formula; method; barrier height for holes going from GaN to CaB2O4 [eV]; barrier height for electrons going from CaB2O4 to GaN [eV]
cubic GaN(110)/CaB2O4(101) heterojunction; r2SCAN+rVV10 with HSE06 band edges; 2.26; -1.95